Calculated properties

Compound; Space group; Method; Remark; Result
SnTi₃; Pm3̄m, no. 221; r2SCAN meta-GGA; metallic, and in good metals electrons carry most of the heat; "longitudinal wave velocity 5.42 km/s; Θ_D 362 K; minimum lattice thermal conductivity 0.89 W/m-K"
Ca₂IrRh₃Sb₄; P4̄m2, no. 115; r2SCAN meta-GGA; metallic, and in good metals electrons carry most of the heat; "longitudinal wave velocity 4.10 km/s; transverse elastic wave velocity v_t 1.77 km/s; Debye-averaged speed of sound 2.00 km/s; Θ_D 215 K; minimum lattice thermal conductivity 0.56 W/m-K"
IrLa₆Se₅; C2/m, no. 12; r2SCAN+rVV10; metallic, and in good metals electrons carry most of the heat; "longitudinal wave velocity 3.91 km/s; transverse elastic wave velocity v_t 2.09 km/s; Debye-averaged speed of sound 2.34 km/s; Θ_D 228 K; minimum lattice thermal conductivity 0.49 W/m-K"